Compound  Space group  Method  Result
Ti$_{12}$Co$_{14}$Al$_{33}$  P4/mmm  r²SCAN  unit cell volume 810.1 Å³; number of atoms in the cell 59
Rb2Tl2Al3F13  P2/m  r2SCAN+rVV10  cell volume V (20 atoms) 314.0 Å³
V$_{2}$CSb  P6$_{3}$/mmc  r²SCAN  cell volume V (Z = 2) 109.0 Å³; volume per atom 13.63 Å³
AgZrO3  P21  r²SCAN  volume of the unit cell (Z = 16) 997.6 Å³; volume per atom 12.47 Å³